DFT results

We ran r2SCAN on Au2Ba6Pb (Immm) and found that its unit cell volume is 1526 Å³ and its number of atoms in the cell is 36.
We ran r2SCAN+U on CaCuO7V2 (P2/c) and found that its unit-cell volume (Z = 6) is 908.2 Å³.
We ran r2SCAN on MgNi4Al6SiO16 (I-42d) and found that its unit-cell volume (Z = 4) is 1046 Å³.
When AuPt2 (Fd-3m) is calculated with HSE06, the cell volume V (24 atoms) is 406.2 Å³.
When CuIP2Y2 (R3m) is calculated with r2SCAN+rVV10, the cell volume (hexagonal axes, Z = 3) is 424.6 Å³.
When BiHf6In (Pm-3) is calculated with PET-MAD-S 1.6 (machine-learned potential), the unit cell volume is 176.3 Å³ and the number of atoms in the cell is 8.
When CsKTe (F-43m) is calculated with PET-OMat-S+D3(BJ) (machine-learned potential), the unit cell volume (Z = 4) is 620.4 Å³.
When CuSc2Si (Pmc2_1) is calculated with r2SCAN, the cell volume V is 145.8 Å³, the number of formula units Z is 2 and the volume per atom is 18.22 Å³.
When Cr3Fe2O12 (Pbcn) is calculated with r2SCAN+U, the unit cell volume (68 atoms) is 996.2 Å³ and the volume per atom is 14.65 Å³.
We ran revTPSS on MgScTi (P3m1) and found that its unit cell volume is 62.15 Å³ and its number of formula units Z is 1.
When Cs3TlBr6 (R-3c) is calculated with r2SCAN+rVV10, the unit cell volume (hexagonal axes, Z = 6) is 2292 Å³ and the volume per atom is 38.20 Å³.
We ran r2SCAN on rocksalt LaTe (Fm-3m) and found that its unit cell volume is 273.2 Å³ and its number of atoms in the cell is 8.